DFT results

fluorite-type RhH2 / r2SCAN / volume: 7 Å³ per atom
ordered In0.5Al0.5P (#115) / PBEsol / elastic Debye temperature: 374.3 K
HfZr2Ti2N5 (#166), ε_[0001] = -2%, uniaxial / PBEsol / density of states within about 0.2 eV of the Fermi level: 0.349 states/eV per atom / energy relative to the unstrained cell: 4.847 meV/atom / uniaxial stress, positive in tension: -6.875 GPa
Cs3CdBr5 (#140) / r2SCAN+rVV10 / density: 4.31 g/cm³ / energy above competing phases: 12 meV/atom / cohesive energy: 2.97 eV/atom
BeAl2VO6 (#19) / r2SCAN+U / energy of formation: -3.1 eV per atom
ordered ZnS0.5Te0.5 (#160), biaxial ε_∥ = +0.75%, (0001) plane / PBE / volume: 25 Å³ per atom
LaAuO2 (#63) / r2SCAN+rVV10 / energy of formation: -2.3 eV per atom
rutile SnO2 (P42/mnm), -3% biaxial strain in the (001) plane, other dimensions held / PBEsol / energy relative to the unstrained cell: 30.70 meV/atom / mean in-plane stress, positive in tension: -14.02 GPa